{"formula": "ZnCsAs", "sg": "C2/m", "xc": "DFT-HSE06", "calculated widest gap near the Fermi level [eV]": 1.671, "calculated gap between filled and empty levels [eV]": 1.671}